crystal & space group & functional & result \\
\hline
Al₂GeO₄ & Ama2, orthorhombic & r²SCAN shifted to the HSE06 gap & long-wavelength limit of the optical refractive index n∞ 1.75; high-frequency dielectric constant 3.06; index of refraction at 589 nm 1.78; zero-frequency electronic birefringence Δn(0) 0.091; Δn(589 nm) 0.103; Abbe number 33 \\
Ba2HoPaSb4 & P2/m & r²SCAN+rVV10 shifted to the HSE06 gap & long-wavelength limit of the optical refractive index n∞ 3.99; high-frequency dielectric constant 15.9; index of refraction at 589 nm 3.15; zero-frequency electronic birefringence Δn(0) 0.291; Δn(589 nm) 0.594; photon energy at which the direct absorption coefficient reaches 1 μm⁻¹ 0.51 eV \\
Ca3CrTa3N8 & R-3m & r²SCAN shifted to the HSE06 gap & long-wavelength limit of the optical refractive index n∞ 3.07; high-frequency dielectric constant 9.45; index of refraction at 589 nm 3.08; zero-frequency electronic birefringence Δn(0) 0.561; Δn(589 nm) 0.327; photon energy at which the direct absorption coefficient reaches 1 μm⁻¹ 1.18 eV \\
K₂Li₂GeO₄ & P1̄, triclinic & r²SCAN shifted to the HSE06 gap & long-wavelength limit of the optical refractive index n∞ 1.62; high-frequency dielectric constant 2.63; index of refraction at 589 nm 1.64; zero-frequency electronic birefringence Δn(0) 0.032; Δn(589 nm) 0.034; Abbe number 50 \\
C₁₃H₁₁Cl₂N & P1̄, triclinic & r²SCAN+rVV10 shifted to the HSE06 gap & long-wavelength limit of the optical refractive index n∞ 1.87; high-frequency dielectric constant 3.48; index of refraction at 589 nm 1.94; zero-frequency electronic birefringence Δn(0) 0.510; Δn(589 nm) 0.609; Abbe number 15 \\
GaPO₄·H₂O & C2/c, monoclinic & r²SCAN shifted to the HSE06 gap & long-wavelength limit of the optical refractive index n∞ 1.65; high-frequency dielectric constant 2.71; index of refraction at 589 nm 1.66; zero-frequency electronic birefringence Δn(0) 0.072; Δn(589 nm) 0.073; Abbe number 80 \\
NaPaGeO5 & C2/c & r²SCAN shifted to the HSE06 gap & long-wavelength limit of the optical refractive index n∞ 1.78; high-frequency dielectric constant 3.17; index of refraction at 589 nm 1.81; zero-frequency electronic birefringence Δn(0) 0.056; Δn(589 nm) 0.061; Abbe number 43 \\
C₁₀H₁₀O₄ & P2₁/c, monoclinic & r²SCAN+rVV10 shifted to the HSE06 gap & long-wavelength limit of the optical refractive index n∞ 1.66; high-frequency dielectric constant 2.75; index of refraction at 589 nm 1.69; zero-frequency electronic birefringence Δn(0) 0.150; Δn(589 nm) 0.165; Abbe number 34 \\
K₂NaAg₃(CN)₆ & P3̄1m, trigonal & r²SCAN shifted to the HSE06 gap & long-wavelength limit of the optical refractive index n∞ 1.71; high-frequency dielectric constant 2.93; index of refraction at 589 nm 1.76; zero-frequency electronic birefringence Δn(0) 0.143; Δn(589 nm) 0.124; Abbe number 18 \\
K3PuV2O8 & P-3m1 & r²SCAN shifted to the HSE06 gap & long-wavelength limit of the optical refractive index n∞ 1.98; high-frequency dielectric constant 3.91; index of refraction at 589 nm 2.20; zero-frequency electronic birefringence Δn(0) 0.011; Δn(589 nm) 0.177; photon energy at which the direct absorption coefficient reaches 1 μm⁻¹ 2.30 eV \\
Zn₂P₂S₇ & C2, monoclinic & r²SCAN shifted to the HSE06 gap & long-wavelength limit of the optical refractive index n∞ 2.34; high-frequency dielectric constant 5.47; index of refraction at 589 nm 2.44; zero-frequency electronic birefringence Δn(0) 0.060; Δn(589 nm) 0.062; Abbe number 17 \\
C10H10BrF6N2P & P21/c & r²SCAN+rVV10 shifted to the HSE06 gap & long-wavelength limit of the optical refractive index n∞ 1.68; high-frequency dielectric constant 2.83; index of refraction at 589 nm 1.72; zero-frequency electronic birefringence Δn(0) 0.332; Δn(589 nm) 0.367; Abbe number 27 \\